Computed values

crystal & space group & theory & result \\
\hline
trigonal Pb6S5Te & P3m1, no. 156 & DFT (PBEsol) & unit cell volume 398.0 Å³; number of atoms in the cell 12 \\
Hf2MoMn3 & R-3m & MACE-MPA-0 (machine-learned potential) & unit cell volume (hexagonal axes, 18 atoms) 272.6 Å³; volume per atom 15.14 Å³ \\